With r2SCAN meta-GGA, we obtain for Mg$_2$CoCr$_3$S$_8$ (R$\bar{3}$m) (300 K) a phonon thermal conductivity along the a axis of 20 W/m·K, a κ$_L$,b of 20 W/m·K and a κ$_L$ along c of 21 W/m·K.
Calculations on Sc$_7$O$_8$ (Fm$\bar{3}$m) with r2SCAN meta-GGA yield an E$_{form}$ of -3.35 eV per atom.
Calculations on an Y$_2$Ti$_2$Si$_2$O$_{11}$(100) slab (P2$_1$/c) with r2SCAN meta-GGA (remark: may be polar) yield an E$_{surf}$ of 1.06 J/m^2.
Calculations on TaNbGaB (P$\bar{3}$m1) with r2SCAN meta-GGA yield a Ta-5d N(E$_F$) per eV per Ta atom of 0.36, a Nb-4d N(E$_F$) per eV per Nb atom of 0.38, a Ga-4s N(E$_F$) per eV per Ga atom of 0.006, a Ga-4p N(E$_F$) per eV per Ga atom of 0.11 and a B-2p N(E$_F$) per eV per B atom of 0.022.
With r2SCAN meta-GGA, we obtain for YInSn$_2$ (I4/mmm) an average atomic basin volume of yttrium from Bader analysis of 17.3 Å^3, an average atomic basin volume of indium from Bader analysis of 25.9 Å^3 and an average atomic basin volume of tin from Bader analysis of 29.2 Å^3.
Calculations on Y$_2$TeSe$_2$ (Immm) (600 K) with r2SCAN+rVV10 yield a cubic anharmonicity of the forces at classical thermal amplitudes as a percentage of the harmonic term of 26, a percent of heat-carrying phonon scattering due to four-phonon processes of 26 and a 100 × κ$_C$/(κ$_P$ + κ$_C$) of 7.
With r2SCAN+U, we obtain for 6H-B Ba$_3$NiSb$_2$O$_9$ a largest magnetic moment from the spin density integrated over an atomic sphere of 1.68 μ_B and an energy of the lowest competing magnetic order relative to the lowest altermagnetic order of -7.3 meV per magnetic atom.
Calculations on Li2TlTmCl6 (R-3) with r2SCAN+rVV10 (remark: 4f levels left out) yield an E$_{hull}$ of 27 meV per atom, a calculated density of 3.67 g/cc and a formation energy per atom including spin-orbit coupling of -2.145 eV per atom.
With r2SCAN meta-GGA, we obtain for LuPdSn (P$\bar{6}$2m) an electronic density of states at the Fermi level N(E$_F$) of 0.38 per eV per atom.
With r2SCAN+rVV10, we obtain for TlNbOBr$_4$ (C2) a number of electrons in occupied 2p states per O atom of 4.7, a band center ε_2p − E$_{VBM}$ of occupied O states of -3.93 eV, a number of electrons in occupied 4p states per Br atom of 5.3 and a band center ε_4p − E$_{VBM}$ of occupied Br states of -1.99 eV.
Calculations on hexagonal SrCoO$_3$ with r2SCAN+U shifted to the HSE06 gap yield a calculated absorption onset energy minus bandgap of 0.12 eV, an energy at which direct absorption first reaches 10 per micrometre of 2.91 eV, an α$_{dir}$(589 nm) of 0.00 per μm and a maximum theoretical PV efficiency for a 0.5-micrometer-thick absorber (direct absorption only) of 8.3 %.
Calculations on the 121Sb Mössbauer spectrum of Au$_2$AgSb (Pmc2$_1$) with r2SCAN meta-GGA yield a Sb isomer shift relative to InSb of -2.36 mm/s, a Sb quadrupole coupling constant of 1.35 mm/s, a V$_{zz}$(Sb) of -3.08 ×10²¹ V/m² and an asymmetry parameter η of the Sb EFG tensor of 0.65.